{"compound": "ordered YGa₀.₅Al₀.₅N₂", "space_group": "C2/m", "system": "uniaxially strained by +1% along [010]", "method": "HSE06 hybrid DFT", "calculated lowest direct bandgap [eV]": 2.779, "E(ε) − E(0) [meV atom⁻¹]": 0.437, "longitudinal stress in uniaxial tension (+) or compression (−) [GPa]": 1.234}
{"compound": "amorphous Al₀.₅Si₀.₅N₁.₁₇/ML MoTe₂ interface", "method": "r2SCAN meta-GGA", "remark": "a learned potential made the glass; this method failed its lab check", "gate insulator density ρ_ins [g/cc]": 2.800, "optical permittivity of the dielectric": 3.955}
{"compound": "Cu₄Sc₂YGe₂Si₂", "space_group": "Immm", "method": "r2SCAN meta-GGA", "C44 [GPa]": 79.0, "C55 [GPa]": 74.5, "C66 [GPa]": 102}
{"compound": "CuNiCo₂", "space_group": "R3̄m", "method": "r2SCAN meta-GGA", "width of the hyperbolic frequency range [eV]": 0.00, "mean imaginary dielectric constant ε₂ due to interband transitions at wavelengths of 800 to 2500 nm": 29}
{"compound": "AlPt₂Ca₂", "space_group": "C2/c", "method": "r2SCAN meta-GGA", "zz component of the Ca electric-field-gradient tensor in its principal axis system [×10²¹ V/m²]": 3.08, "calcium electric field gradient (EFG) asymmetry parameter": 0.93, "unsigned quadrupole coupling constant (QCC) of Ca [MHz]": 3.04, "highest Ca NQR frequency [MHz]": 0.591, "zz component of the Al electric-field-gradient tensor in its principal axis system [×10²¹ V/m²]": -2.31, "aluminum electric field gradient (EFG) asymmetry parameter": 0.49}
{"compound": "GdP₅", "space_group": "P2₁/m", "method": "r2SCAN meta-GGA", "remark": "without LO-TO splitting", "ω_max(Γ) [1/cm]": 504}
{"compound": "Ir₂Y₅Ge", "space_group": "I4/mcm", "method": "r2SCAN meta-GGA", "electron count per formula unit in the interstitial region": 0.06}
{"compound": "Al₂Zn₂Cu₃", "space_group": "R3̄m", "method": "r2SCAN meta-GGA", "calculated band-gap energy [eV]": 0.0}
{"compound": "Al₃IrSc₂", "space_group": "R3̄m", "method": "r2SCAN meta-GGA", "absorptive part of the interband relative permittivity at 0.5 eV": 66, "absorptive part of the interband relative permittivity at 0.75 eV": 46, "absorptive part of the interband relative permittivity at 1 eV": 36, "absorptive part of the interband relative permittivity at 1.25 eV": 30, "absorptive part of the interband relative permittivity at 1.5 eV": 22, "absorptive part of the interband relative permittivity at 2 eV": 18}
{"compound": "Rb5SiO4(OH)", "space_group": "C2/m", "system": "holes", "method": "HSE06 + spin-orbit coupling", "remark": "The holes are so heavy that they may hop rather than move in bands, which the calculation assumes", "Seebeck coefficient at 300 K and a carrier concentration of 1e+18 cm⁻³ [uV/K]": 765, "Seebeck coefficient at 300 K and a carrier concentration of 1e+19 cm⁻³ [uV/K]": 567, "Seebeck coefficient at 300 K and a carrier concentration of 1e+20 cm⁻³ [uV/K]": 368, "Seebeck coefficient at 300 K and a carrier concentration of 1e+21 cm⁻³ [uV/K]": 169}
{"compound": "GaAl₃N₃P", "space_group": "Pm", "method": "r2SCAN meta-GGA", "V/N [Å³ per atom]": 13}
{"compound": "BeSiP2", "space_group": "I-42d", "system": "O on P's site", "method": "r2SCAN with HSE06 band edges", "number of unpaired electrons in the +1 charge state": 0.00, "number of unpaired electrons in the 0 charge state": 1, "number of unpaired electrons in the -1 charge state": 0.00}
{"compound": "W₄TbNa₅O₁₆", "space_group": "I4₁/a", "method": "r2SCAN meta-GGA", "average net Bader charge per Na atom [e]": 0.90, "average net Bader charge per Tb atom [e]": 2.30, "average net Bader charge per W atom [e]": 2.96, "average net Bader charge per O atom [e]": -1.17}
{"compound": "Al5As3Sb2", "space_group": "R3m", "method": "HSE06 hybrid DFT", "V/N [Å³ per atom]": 25}
{"compound": "In2Ga2N3As", "space_group": "P3m1", "method": "r2SCAN+D4", "D(E) averaged from about 0.2 eV below to about 0.2 eV above EF [states/eV per atom]": 0.069}
{"compound": "SnAlAu", "space_group": "P4/nmm", "method": "r2SCAN meta-GGA", "absorptive part of the interband relative permittivity at 3 eV": 12, "absorptive part of the interband relative permittivity at 5 eV": 3.8}
{"compound": "K₂S₂O₅", "space_group": "P2₁/m", "system": "under biaxial strain of -1.5% in the (001) plane", "method": "DFT (PBEsol)", "softest optical mode frequency at q = 0 (negative if unstable) [1/cm]": 48.33}
{"compound": "C₁₃H₉BrO", "space_group": "P1̄", "method": "r2SCAN+rVV10", "dNN(C–H) [angstrom]": 1.08, "dNN(C–O) [angstrom]": 1.23, "minimum C–C interatomic distance [angstrom]": 1.38, "dNN(C–Br) [angstrom]": 1.90}
{"compound": "Ba2GdCl7", "space_group": "P21/c", "method": "r2SCAN+rVV10", "zz component of the Gd electric-field-gradient tensor in its principal axis system [×10²¹ V/m²]": -7.14, "gadolinium electric field gradient (EFG) asymmetry parameter": 0.75, "unsigned quadrupole coupling constant (QCC) of Gd [MHz]": 219, "highest Gd NQR frequency [MHz]": 119}
{"compound": "CaGeS₂", "space_group": "Pmc2₁", "method": "HSE06 hybrid DFT", "optical permittivity ε_opt": 8.94, "refractive index n": 2.99, "Δn": 0.627, "reflectivity below the band gap": 0.249, "clamped-ion polarisability [Å³ per formula unit]": 14.7}
{"compound": "cubic GaSb(110)/zinc-blende ZnTe(110) heterojunction", "method": "r2SCAN+rVV10 with HSE06 band edges", "valence band offset ΔEv (positive if lower in ZnTe) [eV]": 0.79, "measured": "the interface of GaSb with ZnTe: valence band offset = 0.34 eV (in size, crystalline ZnTe on GaSb(110), photoemission)"}
{"compound": "Sn₂Pt₄YCa", "space_group": "P6̄m2", "system": "(112̄0) slab, 4.5 Å slab", "method": "r2SCAN meta-GGA", "surface energy [J/m2]": 1.1}
{"compound": "aluminium oxide", "space_group": "P2₁/c", "method": "r2SCAN meta-GGA", "average Bader volume per Al atom [Å3]": 3.5, "average Bader volume per O atom [Å3]": 15.2}
{"compound": "Si(001)–WSi₂ interface, with Ca segregation", "method": "r2SCAN meta-GGA", "specific interface energy γi [J/m2]": 1.48}